Simulation summary

Sr₂Mg₅As₃N₂ [I4/mmm] by r2SCAN -> average Sr Bader charge 1.38 e, average Mg Bader charge 1.66 e, average As Bader charge -2.10 e, average N Bader charge -2.38 e
copper gold zinc germanide CuAu₄Zn₂Ge [R3̄m] by r2SCAN -> N(E_F) including spin-orbit coupling 0.27 per eV per atom
Y3FeGa5 [P-62m] by SOGGA -> formation enthalpy -0.61 eV per atom
InMo [P4/nmm] by PBEsol -> cell volume per atom 18.6 Å3/atom
Ir-Ru compound IrRu₇ [Fm3̄m] by r²SCAN+SOC -> cell volume per atom 13.6 Å3/atom
BaGdFe2O5 [Pmma] by r²SCAN+U -> square root of the a-axis mean-square displacement of Ba at 298 K 0.085 Å, root mean square displacement (RMSD) of Ba along the crystallographic b axis at 298 K 0.084 Å, rms displacement of Ba along c at 298 K 0.102 Å, square root of the a-axis mean-square displacement of Gd at 298 K 0.074 Å, root mean square displacement (RMSD) of Gd along the crystallographic b axis at 298 K 0.069 Å, rms displacement of Gd along c at 298 K 0.076 Å
Pnma LaYO3(001) on P213 FeSi(110) by r²SCAN+rVV10 with HSE06 band edges -> valence band discontinuity ΔE_v (positive if higher in LaYO₃) -3.68 eV, conduction band discontinuity ΔE_c (positive if higher in LaYO₃) 1.22 eV
calcium nickel gallium germanide Ca₃NiGa₃Ge₂ [P6̄2m] by r2SCAN -> Ge-site V_zz -17.4 ×10²¹ V/m², EFG asymmetry parameter η at the Ge site 0.00, magnitude of C_Q(Ge) 82.4 MHz, highest NQR transition frequency for Ge 13.7 MHz
rocksalt barium monoselenide [Fm3̄m] by diffusion Monte Carlo on cohesion (with LDA's fixed nodes, against r²SCAN+rVV10) -> diffusion Monte Carlo correction to the cohesive energy -0.21 eV per atom
NaMg7GeV15O32 [P1] by r²SCAN+U -> magnetic moment per atom 0.04 μB/atom
calcium ferrite-type strontium scandate, neutral vacancy on the strontium sublattice (VSr), Sr-rich by r2SCAN -> defect formation energy (no ionic relaxation) 9.98 eV, change in total magnetic moment 0.0 Bohr magnetons
strontium nickel nitride SrNiN [Pnma] by HSE06 -> largest magnitude of the magnetisation integrated over one Ni-centred atomic sphere 0.80 Bohr magnetons, largest magnitude of the magnetisation integrated over one N-centred atomic sphere 0.17 Bohr magnetons